First-principles data

## F3 Gd1 (space group P6_3/m), temperature: 1200
PET-OMat, by classical dynamics results
mean linear thermal expansion from 300 K to 1200 K in dynamics under a universal potential: 25.4 10⁻⁶/K